DFT results

## triclinic CuNi3O6 (P-1, triclinic), double counting: following, bands: pbesol, kelvin: 600
PBEsol+DMFT at 600 K, paramagnetic, with an assumed rate for phonons results
DMFT-calculated dc resistivity in the PM phase at 600 K: 330 micro-ohm cm
DMFT thermopower in the paramagnetic state at 600 K: -47.9 μV/K